Calculated properties

Crystal; Symmetry; Theory; Bulk modulus K [GPa]
silver tantalate; No. 161; r2SCAN; 182
GaCuPd3; No. 63; r²SCAN+rVV10; 183